Simulation summary

Within DFT (r2SCAN), SnHg2ZnTe4 in P-4m2 (remark: doubtful: the gap is so narrow that the bands may be crossed or inverted) is found to have a calculated Eg (direct) of 0.637 eV. AlLa4Si3 in Pmm2 was studied in DFT (r2SCAN), where its per-atom electron population of the occupied La(5d) states equals 2.2, its band center ε_5d − EF of occupied La states equals -1.69 eV, its per-atom electron population of the occupied La(4f) states equals 0.1, its band center ε_4f − EF of occupied La states equals -1.48 eV, its per-atom electron population of the occupied Al(3p) states equals 2.1 and its band center ε_3p − EF of occupied Al states equals -1.98 eV. C6H14ClNO5 in P21 was studied in r²SCAN+rVV10, where its principal component of the electric field gradient at the nitrogen site equals 2.56 ×10²¹ V/m², its EFG asymmetry (N) equals 0.42, its magnitude of the N quadrupole coupling constant equals 1.26 MHz, its highest zero-field quadrupole resonance frequency of the N nuclei equals 1.08 MHz, its principal component of the electric field gradient at the chlorine site equals -1.76 ×10²¹ V/m² and its EFG asymmetry (Cl) equals 0.96. Within hybrid DFT (HSE06), Cd3Zn4SSe6 in Cm (-0.75% uniaxial strain along [010]) is found to have a calculated bandgap of 1.9 eV. AlSb in F-43m was studied in DFT (r2SCAN), where its hole Fröhlich coupling constant equals 0.13 and its Fröhlich coupling constant αe equals 0.12. Within DFT (r2SCAN), La8MgGa2 in Immm is found to have a mean Bader basin volume V_Bader of La of 31.7 Å3, a mean Bader basin volume V_Bader of Mg of 29.7 Å3 and a mean Bader basin volume V_Bader of Ga of 32.1 Å3. MnTi3Se6 in R-3 was studied in DFT (r2SCAN), where its principal component of the electric field gradient at the manganese site equals -2.23 ×10²¹ V/m², its EFG asymmetry (Mn) equals 0.00, its magnitude of the Mn quadrupole coupling constant equals 17.8 MHz, its highest zero-field quadrupole resonance frequency of the Mn nuclei equals 5.35 MHz, its principal component of the electric field gradient at the selenium site equals 4.75 ×10²¹ V/m² and its EFG asymmetry (Se) equals 0.12. Within r²SCAN+rVV10, gallium telluride monolayer/nickel monoaluminide (110) is found to have a rigid work of separation of 0.518 J/m², an interface distance d of 2.73 Å, a WF of the contact of 4.88 eV and a sheet-induced vacuum level shift of -0.882 eV. Within r²SCAN+rVV10, SnCa2Ge2 in P4/mbm is found to have a volume per atom of 24 Å^3/atom. Within r²SCAN+rVV10, NbPd in P4/mmm is found to have a calculated bandgap of 0.0 eV. Within hybrid DFT (HSE06), GaInSbAs in Pmm2 (remark: doubtful: it includes the strain energy of another functional's geometry) is found to have an E_f of -0.3 eV atom⁻¹. AlAm2H7 in C2/c was studied in DFT (r2SCAN), where its spontaneous magnetization equals 1.52 T. FeS in Cmc21 (start: r²SCAN) was studied in G₀W₀@r²SCAN, where its fundamental gap from single-shot GW on top of r²SCAN equals 0.92 eV, its minimum spin-conserving direct band gap (r2SCAN+G0W0) equals 0.98 eV, its CBM spin splitting (G0W0, r²SCAN starting point) equals 0.00 eV and its VBM spin splitting from G0W0 with an r2SCAN starting point equals 0.00 eV. Measurements on FeS (phase not stated) find a band gap of 0.1 eV. P-type carriers in Cu2B2Se3S in C2 was studied in HSE06 + spin-orbit coupling, where its maximum S²σ/τ at room temperature equals 8.2 ×10¹⁰ W/(m K² s), its maximum S²σ/τ at 600 K equals 27 ×10¹⁰ W/(m K² s) and its maximum S²σ/τ at 900 K equals 46 ×10¹⁰ W/(m K² s). tetragonal LaOF was studied in DFT (r2SCAN), where its F_vib(50 K) equals 46 meV atom⁻¹, its F_vib(100 K) equals 44 meV atom⁻¹, its F_vib(200 K) equals 32 meV atom⁻¹, its F_vib(298 K) equals 10 meV atom⁻¹, its F_vib(600 K) equals -97 meV atom⁻¹ and its F_vib(1000 K) equals -297 meV atom⁻¹. Mg2Rh2As in P4/mbm was studied in DFT (r2SCAN), where its ρλ along the worst axis equals 15.7 ×10⁻¹⁶ Ω m².